Q: What does SevenNet-l3i5 (machine-learned potential) give for NiIn2 in Fm-3m?
A: The bulk elastic modulus is 77 GPa.

Q: What does DFT-r2SCAN give for Y4AsSe3 in I4/mmm?
A: The bulk elastic modulus is 82 GPa.